{"formula": "Ti3Mo4C7", "sg": "R-3m, #166", "case": "(01-15)-oriented surface", "xc": "r2SCAN", "surface energy [J/m2]": 2.94}
{"formula": "Sr3PdSn3Bi2", "sg": "P-62m, #189", "case": "(10-10)-oriented surface, 14.1-Å-thick slab", "xc": "BEEF-vdW", "remark": "doubtful: it includes the strain energy of another functional's geometry", "surface energy [J/m2]": 0.38}
{"formula": "Li2Ag4Te3", "sg": "P2/c, #13", "case": "(10-2)-oriented surface", "xc": "r2SCAN+D4", "surface energy [J/m2]": 0.28}
{"formula": "NaMoSi2O6", "sg": "C2/c, #15", "case": "(22-1)-oriented surface", "xc": "r2SCAN", "surface energy [J/m2]": 1.37}
{"formula": "Hg2GeSiSb4", "sg": "I-4, #82", "case": "(112)-oriented surface", "xc": "r2SCAN+rVV10", "surface energy [J/m2]": 0.55}
{"formula": "Al2CS", "sg": "I-42d, #122", "case": "(110)-oriented surface, top layer Al, then CS", "xc": "r2SCAN", "surface energy [J/m2]": 1.63}
{"formula": "TiTa3O6", "sg": "R-3", "case": "(21-34) surface, ending in TiO2 (out of TiTa3O6) over TaO2 (out of TiTa3O6), TiTa2O4 (out of TiTa3O6), Ta3O4 (out of TiTa3O6) and TiTa3O6", "xc": "r2SCAN+U", "surface energy [J/m2]": 1.36}
{"formula": "Zr6Ru7Al16", "sg": "Fm-3m", "case": "(110) surface", "xc": "r2SCAN", "surface energy [J/m2]": 1.95}